DFT results

Crystal  Space group  Theory  Result
rhombohedral LiC3O6(PF6)  R-3, no. 148  r2SCAN meta-GGA  unit cell volume (hexagonal axes, Z = 3) 686.5 Å³
SrAg2Pd  Cmcm  HSE06 hybrid DFT  volume of the unit cell (Z = 4) 363.6 Å³
Pb2CdSSe2  Imm2  DFT (PBEsol)  unit cell volume (12 atoms) 304.9 Å³
CaAsP2  P-1  r2SCAN meta-GGA  conventional cell volume (8 atoms) 173.2 Å³
trigonal MgZn2Se3  P3m1, no. 156  rSCAN  unit-cell volume 142.8 Å³; number of formula units Z 1
orthorhombic NiCrO4  Cmcm, no. 63  r2SCAN meta-GGA  unit cell volume (24 atoms) 271.9 Å³; volume per atom 11.33 Å³
cubic Na3Sb  Fm-3m  r2SCAN meta-GGA  conventional cell volume 412.0 Å³; number of atoms in the cell 16
CaAuZn2Sn  I4mm  SG4  unit cell volume 209.6 Å³; number of atoms in the cell 10
Ca3Ga3N5  P-1  r2SCAN+rVV10  unit cell volume (22 atoms) 300.3 Å³; volume per atom 13.65 Å³
tetragonal LaNiAl3  I-4m2, no. 119  rMS-RPBEl  cell volume 196.2 Å³; number of formula units Z 2; volume per atom 19.62 Å³
tetragonal SrCaFeGeO6  P4/nmm, no. 129  r2SCAN meta-GGA  unit cell volume (20 atoms) 218.1 Å³
α-Cd3P2  P42/nmc  revPBE  cell volume V 1007 Å³; number of atoms in the cell 40